According to HSE06 hybrid DFT, rhombohedral SnPb4S5 in R-3m, #166 has a computed smallest direct gap of 0.612 eV.
At the r2SCAN meta-GGA level, rhombohedral La3Ir8In in R3m, #160 shows a plasma frequency of 2.55 eV, a rms Fermi velocity of 2.01 ×10⁵ m/s, a resistivity times mean free path of 16.3 ×10⁻¹⁶ Ω m², a lowest plasma frequency of 2.50 eV, a highest plasma frequency of 2.57 eV and a resistivity times mean free path along best axis of 15.9 ×10⁻¹⁶ Ω m².
At the r2SCAN meta-GGA level, monoclinic Mg2BN2Br in C2/c, #15 (at 600 kelvin) shows a median free path (heat carriers) of 3.2 nm, a median speed (heat carriers) of 2.7 km/s and a median lifetime (heat carriers) of 1.7 ps.
According to r2SCAN meta-GGA, tetragonal Ba3In2O6 in I4/mmm, #139 has an electron Frohlich coupling of 2.11, an electron polaron binding of 97 meV, an electron polaron mass of 0.57 m_e and a mean longitudinal polar phonon of 45 meV.
At the r2SCAN meta-GGA level, orthorhombic Ag2GeO3 in Cmc2_1, #36 shows a static permittivity of 13.8.
According to DFT (PBEsol), monoclinic Cu4ScInAl2S4Se4 in C2, #5 (under biaxial strain of +2% in the (100) plane) has a computed smallest direct gap of 0.828 eV.
According to r2SCAN meta-GGA, orthorhombic AgInHfS4 in Imma, #74 has a shear modulus of 22.8 GPa, a Young's modulus of 61.9 GPa, a Poisson ratio of 0.36, a density of 5.59 g/cm³, a hydrostatic bulk modulus of 73.2 GPa and a universal anisotropy index of 1.2.
According to r2SCAN+rVV10, Cs3HICl in P21/m has an energy above hull of 43 meV/atom, a cohesive energy of 2.68 eV/atom, a density of 3.83 g/cm³ and a formation energy with spin-orbit coupling of -1.434 eV/atom.
According to r2SCAN meta-GGA, rhombohedral Sc4Co2Pt in R-3m, #166 has a states at Fermi level with spin-orbit coupling of 0.56 per eV per atom and a cohesive energy with spin-orbit coupling of 4.83 eV/atom.
According to PBEsol+D3(BJ), monoclinic Sr4SSe3 in P2/c, #13 has a computed widest gap near the Fermi level of 2.403 eV and a computed gap between filled and empty levels of 2.403 eV.
At the r2SCAN meta-GGA level, hexagonal GdCu5 in P6/mmm, #191 shows an elastic constant (C11) of 172 GPa, an elastic constant (C12) of 90.2 GPa, an elastic constant (C13) of 91.8 GPa, an elastic constant (C33) of 202 GPa and an elastic constant (C44) of 47.4 GPa.
At the r2SCAN+rVV10 level, triclinic PdIrSe6 in P-1, #2 shows a mean Bader charge (Pd) of 0.18 e, a mean Bader charge (Ir) of 0.25 e and a mean Bader charge (Se) of -0.07 e.
At the r2SCAN+U level, orthorhombic FeAl2TeO8 in Cmmm, #65 (at 300 kelvin) shows a lattice thermal conductivity (a) of 42 W/(m K), a lattice thermal conductivity (b) of 25 W/(m K) and a lattice thermal conductivity (c) of 50 W/(m K).
According to r2SCAN+rVV10, Sr3Sn2O7 (100) deposited on SiGe (110) has a work of separation of 0.89 J/m², a shortest distance across of 1.61 Å and an interface dipole of -3.03 eV.
According to HSE06 hybrid DFT, cubic Cs4SrHg3F12 in Im-3m, #229 has a computed band gap with spin-orbit coupling of 3.30 eV.
At the r2SCAN with hybrid band edges level, an a-Be2Y2O5/1L-WSe2 gate stack (remark: a learned potential made the glass; this method failed its lab check) shows an electron barrier of 2.853 eV and a hole barrier of 1.963 eV.
According to HSE06 hybrid DFT, rhombohedral Sr2BiI in R-3m, #166 has a volume of 41.5 Å³/atom.
According to r2SCAN meta-GGA, tetragonal WAl8 in I4/mmm, #139 (remark: doubtful: the cell is unstable against strain in DFT) has an elastic constant C11 of 106.2 GPa, an elastic constant C12 of 146.3 GPa, an elastic constant C13 of 84.29 GPa, an elastic constant C33 of 172.3 GPa and an elastic constant C44 of 27.55 GPa.
At the r2SCAN meta-GGA level, monoclinic La5Ag5Zn2 in C2/m, #12 shows a unscreened plasma energy of free electrons of 2.55 eV, a least unscreened plasma energy over polarisations of 1.98 eV, a lowest plasmon of 11.18 eV, a plasmonic quality −ε1/ε2 at 633 nm of 0.89, a sunlight absorbed by an opaque piece of 35 % and a daylight through a 10 nm film of 39 %.
According to HSE06 hybrid DFT, α-RuP4 in P2_1/c, #14 has a computed least direct gap of 1.61 eV and a computed band gap with spin-orbit coupling of 1.49 eV. In experiments on RuP4 (P21/c), the band gap is 0.38 eV (r, CdP4 type, powder, 300 to 500 K, thermal gap, twice the resistivity activation energy, resistivity vs temperature).
At the r2SCAN meta-GGA level, tetragonal FeNi6Sb in P4/mmm, #123 shows a bulk modulus of 193 GPa.
At the r2SCAN+rVV10 level, orthorhombic InAlSeS2 in Cmc2_1, #36 (at 300 kelvin) shows a lattice thermal conductivity of 4.7 W/(m K), an isotopically pure lattice thermal conductivity of 4.7 W/(m K), a lattice thermal conductivity in 100 nm grains of 2.7 W/(m K), a lattice thermal diffusivity of 2.9 mm²/s, an isochoric heat capacity of 1.59 MJ/(m³ K) and a heat capacity weighted anharmonic linewidth percent of frequency of 1.9.
According to r2SCAN+U, kröhnkite-type Na2Fe(SO4)2·2H2O has a bulk over shear modulus of 2.11, a longitudinal sound speed of 5.17 km/s, a transverse sound speed of 2.79 km/s, a mean sound speed of 3.11 km/s, a Debye temperature of 428 K and a minimum lattice thermal conductivity of 1.3 W/(m K).
At the r2SCAN meta-GGA level, monoclinic SrMgP3O2N5 in P2_1/c, #14 shows an electron Frohlich coupling of 2.31, an electron polaron binding of 157 meV, an electron polaron mass of 1.1 m_e, a hole Frohlich coupling of 5.17, a hole polaron binding of 368 meV and a mean longitudinal polar phonon of 66 meV.